Calculated properties

r²SCAN predicts that orthorhombic Cd2PdNd [Cmcm] has a second-order elastic constant C44 of 36.5 GPa, a second-order elastic constant C55 of 53.3 GPa and a second-order elastic constant C66 of 32.9 GPa.
r2SCAN+rVV10 shifted to the HSE06 gap predicts that monoclinic TaCs2Br4F2 [C2/m] has a calculated absorption onset relative to the band gap of 0.25 eV, a direct absorption onset at α = 10 μm⁻¹ of 2.83 eV, a direct optical absorption coefficient α at λ = 589 nm of 0.00 per μm and a theoretical maximum power conversion efficiency of a 0.5 μm thick solar cell from direct absorption of 2.9 %.